First-principles data

* Ca₅Mg (space group Cmmm): DFT (r2SCAN) real part of the dielectric function at 633 nm -9.7, imaginary part of the dielectric function at 633 nm 4.7